Calculated properties

* amorphous Al2O3-SiO2-HfO2 (molar ratio 44.9:42:13): r²SCAN+rVV10 (remark: a learned potential made the glass) mass density 3.521 g/cm^3, modulus of elasticity in tension 118.843 GPa, mean number of nearest neighbours around a cation 4.507, mean bond length 1.801 Å, formation energy relative to the pure elements -3.158 eV per atom
* amorphous Ge38Se37Sb25: r²SCAN+rVV10 (remark: a learned potential made the glass) mass density 5.23 g/cm^3
* Rb2CoSi3O9 (space group P-1): r²SCAN+U ρ 3.93 g/cm^3
* Mg2Cd3SiO4(PO4)2 (space group I4_1/acd): r²SCAN+rVV10 ρ 5.20 g/cm^3, E_hull (compound itself excluded from the hull) -14 meV/atom, cohesive energy per atom 5.15 eV per atom
* InZrSbO6 (space group Pnc2): r²SCAN+rVV10 ρ 6.44 g/cm^3, E_hull (compound itself excluded from the hull) 34 meV/atom, cohesive energy per atom 5.60 eV per atom
* Bi2CuO4 (space group P4/ncc): r²SCAN+U ρ 8.57 g/cm^3, E_hull (compound itself excluded from the hull) -29 meV/atom [lab value: density 8.64 g/cm³ (kusachiite, X-ray density)]
* amorphous SiO2-GeO2-ZrO2 (30 mol% GeO2 and 12 mol% ZrO2, balance SiO2): r²SCAN+rVV10 (remark: a learned potential made the glass; the cells have voids) mass density 2.98 g/cm^3
* GeV2O7 (space group Pa-3): r2SCAN ρ 3.25 g/cm^3, E_hull (compound itself excluded from the hull) 19 meV/atom, cohesive energy per atom 5.57 eV per atom
* Sn2GeO4 (space group P2_1): r²SCAN+rVV10 ρ 6.63 g/cm^3, E_hull (compound itself excluded from the hull) 87 meV/atom, cohesive energy per atom 4.79 eV per atom, DOS(EF) 0.04 per eV per atom
* Y2Cr2S5 (space group P2_1): r²SCAN+rVV10 ρ 4.14 g/cm^3, E_hull (compound itself excluded from the hull) 31 meV/atom, cohesive energy per atom 5.23 eV per atom
* Sc3Ir2Ag (space group Cmmm): r2SCAN ρ 9.906 g/cm^3, average nearest-neighbour interatomic distance 2.784 Å, lattice constant a 4.715 Å, lattice parameter b 14.06 Å, c lattice constant 3.171 Å, mean bond length between the Ag site and its 8 nearest neighbours 2.882 Å
* MgAlGe (space group P4/nmm): r2SCAN ρ 3.74 g/cm^3, E_hull (compound itself excluded from the hull) 139 meV/atom, cohesive energy per atom 3.12 eV per atom, DOS(EF) 0.32 per eV per atom
* Fe2Ti3N3 (space group I4/mmm): r2SCAN ρ 6.04 g/cm^3, E_hull (compound itself excluded from the hull) 59 meV/atom, cohesive energy per atom 6.12 eV per atom, DOS(EF) 0.38 per eV per atom
* Sc2CoGe2 (space group C2/m): r2SCAN ρ 5.75 g/cm^3, E_hull (compound itself excluded from the hull) 12 meV/atom, cohesive energy per atom 4.87 eV per atom, DOS(EF) 0.57 per eV per atom
* amorphous Fe69P16W8Cr7: r2SCAN (remark: a learned potential made the glass) mass density 8.377 g/cm^3, ⟨CN⟩ 12.4, mean bond length 2.595 Å, formation energy relative to the pure elements 0.0194 eV per atom
* amorphous Se44Te38As18: r²SCAN+rVV10 (remark: a learned potential made the glass) mass density 4.992 g/cm^3, modulus of elasticity in tension 17.118 GPa, ⟨CN⟩ 2.277, mean bond length 2.566 Å, formation energy relative to the pure elements 0.056 eV per atom
* K2CeAg2S4 (space group C2/m): r²SCAN+rVV10 ρ 4.32 g/cm^3, E_hull (compound itself excluded from the hull) -16 meV/atom, cohesive energy per atom 4.06 eV per atom
* HfTaSe2Te2 (space group P2/m): r²SCAN+D3(BJ) ρ 8.176 g/cm^3, average nearest-neighbour interatomic distance 2.683 Å, lattice constant a 6.430 Å, lattice parameter b 3.695 Å, c lattice constant 6.614 Å, conventional-cell β 93.09 °
* amorphous Co75Zr16B9: r2SCAN (remark: a learned potential made the glass) mass density 8.190 g/cm^3, formation energy relative to the pure elements -0.037 eV per atom
* Mg3MnO4 (space group R-3m): r²SCAN+U ρ 4.10 g/cm^3, E_hull (compound itself excluded from the hull) 13 meV/atom
* ErMg2ScO5 (space group P-1), no spin: r²SCAN+U ρ 5.85 g/cm^3
* NaLaCuH5 (space group Ama2): r²SCAN+rVV10 ρ 3.94 g/cm^3, E_hull (compound itself excluded from the hull) 51 meV/atom, cohesive energy per atom 3.03 eV per atom
* amorphous Al0.54Si0.46O0.94N0.53: a learned potential mass density 2.831 g/cm^3, number density 84.257 atoms/nm³, mean cation co-ordination number 4.146
* K2AuCuSe2 (space group C2/m): PBEsol ρ 4.527 g/cm^3, average nearest-neighbour interatomic distance 2.630 Å, lattice constant a 14.72 Å, c lattice constant 5.160 Å, conventional-cell β 90.69 °, mean bond length between the K site and its 9 nearest neighbours 3.468 Å